Computed values

Cu2PdIn (space group F-43m) was studied in r2SCAN, where its convex hull distance ΔE$_{hull}$ equals 99 meV/atom, its E$_{coh}$ per atom equals 3.76 eV/atom, its N(E$_{F}$) equals 0.32 per eV per atom, its bare Sommerfeld coefficient equals 3.00 mJ/(mol K²) and its density equals 9.87 g/cm^3. In$_{2}$Rb$_{2}$As$_{2}$O (space group C2/m) was studied in r2SCAN+rVV10, harmonic, at constant volume, where its r²SCAN-calculated harmonic lattice heat capacity C$_{v}$ at 298 K equals 165.2 J/(mol K). AuTi$_{4}$SiN$_{2}$ (space group P$\bar{6}$m2) was studied in PBEsol+DMFT, where its γ$_{el}$ equals 10.032 mJ/(mol K²). amorphous Al53Zr47 oxide was studied in r2SCAN+rVV10 (remark: a learned potential made the glass), where its lattice vibrational entropy at 300 K equals 1.88 k_B per atom and its zero-point vibrational energy (ZPVE) equals 79.5 meV/atom. Within r2SCAN, Cu$_{4}$KS$_{3}$ (space group P4/mmm) is found to have a Cv (T = 50 K) of 80.0 J/(mol K), a Cv (T = 100 K) of 136.0 J/(mol K), a Cv (T = 200 K) of 176.8 J/(mol K), a Cv (T = 298 K) of 188.8 J/(mol K), a Cv (T = 600 K) of 196.8 J/(mol K) and a Cv (T = 1000 K) of 198.4 J/(mol K). In$_{3}$Np (space group Pm$\bar{3}$m) was studied in r2SCAN, where its convex hull distance ΔE$_{hull}$ equals 0.0 meV/atom, its N(E$_{F}$) equals 0.54 per eV per atom, its bare Sommerfeld coefficient equals 5.04 mJ/(mol K²), its density equals 9.68 g/cm^3 and its formation enthalpy with spin-orbit coupling equals -0.357 eV/atom. PbPt$_{2}$Yb$_{2}$ (space group P4/mbm) was studied in r2SCAN, where its convex hull distance ΔE$_{hull}$ equals 13 meV/atom, its E$_{coh}$ per atom equals 4.63 eV/atom, its N(E$_{F}$) equals 1.08 per eV per atom, its bare Sommerfeld coefficient equals 12.70 mJ/(mol K²), its density equals 14.14 g/cm^3 and its formation enthalpy with spin-orbit coupling equals -0.980 eV/atom. Within r2SCAN, Pt$_{3}$Ni$_{3}$Mo (space group P6$_{3}$/m) is found to have a convex hull distance ΔE$_{hull}$ of 118 meV/atom, an E$_{coh}$ per atom of 5.33 eV/atom, a N(E$_{F}$) of 0.72 per eV per atom, a bare Sommerfeld coefficient of 11.90 mJ/(mol K²), a density of 15.29 g/cm^3 and a formation enthalpy with spin-orbit coupling of -0.096 eV/atom. Within PBEsol+DMFT, In$_{3}$PdRh$_{2}$Y$_{3}$ (space group P$\bar{6}$2m) is found to have a γ$_{el}$ of 11.511 mJ/(mol K²). Within r2SCAN, Zr4MnNiAs2 (space group Pm) is found to have a convex hull distance ΔE$_{hull}$ of 66 meV/atom, an E$_{coh}$ per atom of 5.36 eV/atom, a N(E$_{F}$) of 0.50 per eV per atom, a bare Sommerfeld coefficient of 9.44 mJ/(mol K²) and a density of 7.18 g/cm^3. Within r2SCAN+rVV10, PdSr$_{3}$Ba (space group Cmc2$_{1}$) is found to have a convex hull distance ΔE$_{hull}$ of 5 meV/atom, an E$_{coh}$ per atom of 2.77 eV/atom, a N(E$_{F}$) of 0.66 per eV per atom, a bare Sommerfeld coefficient of 7.85 mJ/(mol K²) and a density of 3.57 g/cm^3. Ti$_{4}$GeSbN$_{2}$ (space group P$\bar{6}$m2) was studied in r2SCAN, where its convex hull distance ΔE$_{hull}$ equals 114 meV/atom, its E$_{coh}$ per atom equals 5.53 eV/atom, its N(E$_{F}$) equals 0.81 per eV per atom, its bare Sommerfeld coefficient equals 15.20 mJ/(mol K²), its density equals 6.27 g/cm^3 and its formation enthalpy with spin-orbit coupling equals -1.190 eV/atom. RhSm$_{3}$ (space group Pnma) was studied in r2SCAN, where its N(E$_{F}$) equals 0.94 per eV per atom, its bare Sommerfeld coefficient equals 8.84 mJ/(mol K²), its density equals 8.07 g/cm^3 and its net moment of the non-4f electrons equals 0.44 μB per formula unit. Within PBEsol+DMFT, Cu$_{4}$PtRh (space group P4/mmm) is found to have a γ$_{el}$ of 13.110 mJ/(mol K²). Within r2SCAN+rVV10, U$_{2}$MgK$_{2}$Se$_{6}$ (space group C2/m) is found to have a convex hull distance ΔE$_{hull}$ of 21 meV/atom, an E$_{coh}$ per atom of 4.44 eV/atom, a N(E$_{F}$) of 0.24 per eV per atom, a bare Sommerfeld coefficient of 6.2 mJ/(mol K²), a density of 5.22 g/cm^3 and a formation enthalpy with spin-orbit coupling of -1.544 eV/atom. Ti3Ni4P4 (space group Pm) was studied in r2SCAN, where its convex hull distance ΔE$_{hull}$ equals 0.0 meV/atom, its E$_{coh}$ per atom equals 5.22 eV/atom, its N(E$_{F}$) equals 0.24 per eV per atom, its bare Sommerfeld coefficient equals 6.2 mJ/(mol K²) and its density equals 5.80 g/cm^3.